DFT results

* CaF2-type uranium dinitride: r²SCAN+SOC (remark: The undoped crystal's own electrons and holes change the coefficient by 10 μV/K or more up to 10¹⁸ per cm³ at 600 K and up to 10²⁰ at 900 K, and the second set's often at heavier doping and lower temperature too. Those values hang on the gap, and on giving electrons and holes the same relaxation time. r2SCAN usually makes a gap too narrow. HSE06 gives these bands a gap of 1.35 eV) undoped conductivity over relaxation time (600 K) 0.031 ×10¹⁸ per Ω m s, undoped conductivity over relaxation time (900 K) 0.61 ×10¹⁸ per Ω m s
* RbDyZnTe3 in Cmcm: r²SCAN+rVV10 rms displacement at 298 K (Zn, a) 0.127 Å, rms displacement at 298 K (Zn, b) 0.146 Å, rms displacement at 298 K (Zn, c) 0.120 Å, rms displacement at 298 K (Te, a) 0.109 Å, rms displacement at 298 K (Te, b) 0.123 Å, rms displacement at 298 K (Te, c) 0.116 Å
* Cd(10$\bar{1}$0) [P6$_3$/mmc]/BP(100) [F$\bar{4}$3m] interface, coincidence cell 2: r²SCAN+rVV10 shortest distance across 2.30 Å, interface dipole -1.42 eV
* orthorhombic Ta$_6$V$_5$Ru in Immm: r2SCAN bulk modulus 185 GPa
* rhombohedral Cd$_2$ZnTeO$_6$ in R3: r2SCAN formation energy -1.33 eV per atom
* monoclinic Sc$_2$PtGe$_2$ in C2/m: r2SCAN volume 18.3 Å³ per atom
* α-aluminum(III) oxide, complex of Y at the Al position and N at the O position: PBE0 transition level above valence band (+1/0) 2.18 eV, transition level above valence band (0/-1) 3.67 eV
* orthorhombic W$_2$RuB$_2$ in Immm: r2SCAN nearest neighbours (B–B) 1.78 Å, nearest neighbours (Ru–B) 2.17 Å, nearest neighbours (W–B) 2.31 Å